rhombohedral Ti2WRh9 (space group R3m); r²SCAN; interband part of Im ε(ω) at a photon energy of 3 eV 35; interband part of Im ε(ω) at a photon energy of 5 eV 8.1
hexagonal CaCu2Sn (space group P6_3/mmc); r²SCAN; interband part of Im ε(ω) at a photon energy of 0.5 eV 26; interband part of Im ε(ω) at a photon energy of 0.75 eV 18; interband part of Im ε(ω) at a photon energy of 1 eV 14; interband part of Im ε(ω) at a photon energy of 1.25 eV 16; interband part of Im ε(ω) at a photon energy of 1.5 eV 20; interband part of Im ε(ω) at a photon energy of 2 eV 10